Within PBEsol+DMFT, CrV₂CN₂ (space group No. 69) (+1% (001) biaxial strain) is found to have an electronic heat capacity coefficient of 21.768 mJ/(mol K²).

Within DFT-r2SCAN, NbRuP (space group No. 62) is found to have a hull distance of 0.0 meV atom⁻¹, an atomization energy per atom of 6.30 eV per atom, a density of states at the Fermi energy of 0.22 per eV per atom, a γ_band of 1.59 mJ/(mol K²) and a volumetric mass density of 8.84 g/cc.

V₃NbAl₂N₂ (space group No. 156) was studied in PBEsol+DMFT, where its electronic heat capacity coefficient equals 13.248 mJ/(mol K²).

In experiments on GaP (F-43m), the heat capacity is 43.87 J/(mol K) (298 K). Within DFT-r2SCAN, wurtzite GaP (space group P63mc) is found to have a heat capacity at 50 K and constant volume of 9.0 J/(mol K), a heat capacity at 100 K and constant volume of 21.8 J/(mol K), a heat capacity at 200 K and constant volume of 37.4 J/(mol K), a heat capacity at 298 K and constant volume of 43.4 J/(mol K), a heat capacity at 600 K and constant volume of 48.2 J/(mol K) and a heat capacity at 1000 K and constant volume of 49.2 J/(mol K).

Within DFT-r2SCAN, Ca₃MoN₃ (space group No. 176) is found to have a hull distance of 66 meV atom⁻¹, an atomization energy per atom of 4.75 eV per atom, a density of states at the Fermi energy of 0.30 per eV per atom, a γ_band of 4.97 mJ/(mol K²) and a volumetric mass density of 3.48 g/cc.

CaNiSn2Ge (space group I4mm) was studied in PBEsol+DMFT, where its electronic heat capacity coefficient equals 3.325 mJ/(mol K²).

L12 PtNi₃ (space group No. 221) (+2% (111) biaxial strain) was studied in PBEsol+DMFT, where its electronic heat capacity coefficient equals 41.48 mJ/(mol K²).

TaNbRu (space group No. 42) was studied in PBEsol+DMFT, where its electronic heat capacity coefficient equals 8.631 mJ/(mol K²).

Within DFT-r2SCAN, SrRh2GeSi (space group I4mm) is found to have a hull distance of 0.0 meV atom⁻¹, an atomization energy per atom of 5.17 eV per atom, a density of states at the Fermi energy of 0.26 per eV per atom, a γ_band of 3.10 mJ/(mol K²) and a volumetric mass density of 7.07 g/cc.

Within DFT-r2SCAN, Pm₂Ni₃OsGe₄ (space group No. 115) (remark: 4f levels left out) is found to have a hull distance of 14 meV atom⁻¹, a density of states at the Fermi energy of 0.35 per eV per atom, a γ_band of 8.4 mJ/(mol K²), a volumetric mass density of 9.44 g/cc and a spin-orbit-corrected formation energy per atom of -0.664 eV per atom.

BaCaAu2Zn2 (space group P-3m1) was studied in DFT-r2SCAN, where its hull distance equals 1 meV atom⁻¹, its atomization energy per atom equals 2.94 eV per atom, its density of states at the Fermi energy equals 0.58 per eV per atom, its γ_band equals 8.22 mJ/(mol K²), its volumetric mass density equals 7.89 g/cc and its spin-orbit-corrected formation energy per atom equals -0.636 eV per atom.

amorphous SnO₂-ZnO (molar ratio 65:35) was studied in r2SCAN+rVV10 (remark: a learned potential made the glass), where its vibrational entropy (300 K) equals 2.49 k_B per atom and its zero-point energy (ZPE) equals 65.7 meV atom⁻¹.